## β-O<sub>5</sub>PV<sub>2</sub> (space group No. 141)
DFT-PBE results
magnetic moment: 0.00 μB/formula unit

## Co<sub>5</sub>Ga<sub>2</sub>P (space group No. 55)
DFT-PBE results
remark: another spin order may be lower
net magnetic moment: 1.73 μB/formula unit

## NaSe<sub>4</sub>TmZr (space group No. 13)
r2SCAN+rVV10 results
remark: 4f moments left out
magnetic moment: 0.00 μB per formula unit

## TiMnIrZn (space group F-43m)
DFT (LDA) results
total magnetic moment: 1.96 μB per formula unit

## ice XIc (water)
r2SCAN+rVV10 results
total spin moment: 0.00 μB/formula unit

## CaMgFe4O8 (space group Pmn21)
DFT (r2SCAN) results
net magnetisation per formula unit: 0.00 μB

## BeHfRh<sub>2</sub> (space group No. 225)
DFT (r2SCAN) results
net magnetic moment: 0.00 μB/formula unit

## Cu2NiZrO4 (space group P2/m)
PBEsol+U results
remark: another spin order may be lower
total spin moment per formula unit: 2.0 μB

## triiron silicide (Fe<sub>3</sub>Si) (space group No. 225)
r2SCAN+rVV10 results
total magnetic moment: 6.57 μB per formula unit

## IrRh (space group No. 166)
DFT (r2SCAN) results
net magnetic moment: 0.00 μB per formula unit

## Au<sub>3</sub>CoCu (space group No. 15)
DFT (r2SCAN) results
remark: not the ground state
net moment per formula unit: 2.12 μB

## Ca2TaON2 (space group P-3m1)
r2SCAN+rVV10 results
magnetic moment per formula unit: 0.00 μB

## PScTi<sub>2</sub> (space group No. 63)
DFT (r2SCAN) results
net magnetisation per formula unit: 1.46 μB

## niobium ditelluride (NbTe<sub>2</sub>) (space group No. 167)
r2SCAN+D4 results
total spin moment: 0.00 μB per formula unit

## N<sub>4</sub>Ni<sub>7</sub>Sr<sub>3</sub> (space group No. 71)
DFT (r2SCAN) results
remark: the magnetic order is undecided
magnetic moment: 1.84 μB per formula unit

## Co<sub>2</sub>Si<sub>2</sub>Th (space group No. 139)
DFT (r2SCAN) results
magnetic moment per formula unit: 1.44 μB

## Ir5Si4 (space group P21/m)
DFT (r2SCAN) results
net magnetisation per formula unit: 0.00 μB

## Ti4V4N7 (space group I4/mmm)
DFT (r2SCAN) results
total spin moment: 0.00 μB/formula unit

## K2NbO3F (space group I4mm)
r2SCAN+rVV10 results
net magnetic moment: 0.00 μB per formula unit

## BaSn<sub>2</sub> (space group No. 164)
DFT-PBEsol results
magnetic moment: 0.00 μB per formula unit

## As<sub>2</sub>BaCoNi (space group No. 119)
DFT-PBEsol results
remark: other calculations of this phase find no net moment
total magnetic moment: 0.83 μB per formula unit

## Dy2CO (space group R-3m)
DFT (r2SCAN) results
remark: 4f moments left out
magnetic moment: 0.00 μB per formula unit

## GdInTe<sub>3</sub>Zn (space group No. 63)
r2SCAN+rVV10 results
net moment: 0.00 μB/formula unit

## α′-CoFe
DFT (LDA) results
net magnetic moment: 4.25 μB/formula unit

## Ba<sub>2</sub>Ge<sub>5</sub>Pt<sub>4</sub> (space group No. 63)
DFT (r2SCAN) results
total magnetic moment: 0.00 μB/formula unit

## BiFeS<sub>3</sub> (space group No. 160)
RPBE results
remark: another spin order may be lower
total magnetic moment per formula unit: 2.72 μB

## ReSiTa (space group No. 189)
r2SCAN+rVV10 results
net moment per formula unit: 0.00 μB

## Ag<sub>7</sub>Al<sub>7</sub>F<sub>32</sub>HTc (space group No. 1)
DFT (r2SCAN) results
remark: the magnetic order is undecided
total magnetic moment: 2.00 μB/formula unit

## CoPt<sub>12</sub>Rh<sub>3</sub> (space group No. 123)
DFT (r2SCAN) results
total spin moment: 3.43 μB per formula unit

## Bi<sub>2</sub>Nb<sub>14</sub>Sn<sub>3</sub> (space group No. 99)
r2SCAN+rVV10 results
total magnetic moment per formula unit: 0.00 μB

## FeMn<sub>2</sub>Ti<sub>3</sub> (space group No. 123)
DFT (LDA) results
net magnetisation per formula unit: 0.00 μB

## Zn2MnSnO6 (space group C2)
r2SCAN+U+rVV10 results
remark: the magnetic order is undecided
total spin moment: 3.0 μB/formula unit